{"formula": "Sr2LaTaN4", "sg": "Pmn21", "case": "at 600 K", "xc": "DFT-r2SCAN", "lattice thermal conductivity (a) [W/(m K)]": 3.7, "lattice thermal conductivity (b) [W/(m K)]": 2.6, "lattice thermal conductivity (c) [W/(m K)]": 4.6}
{"formula": "YCuSnSe3", "sg": "P21/m", "case": "at 300 K", "xc": "DFT-r2SCAN", "lattice thermal conductivity (a) [W/(m K)]": 1.5, "lattice thermal conductivity (b) [W/(m K)]": 1.2, "lattice thermal conductivity (c) [W/(m K)]": 0.93}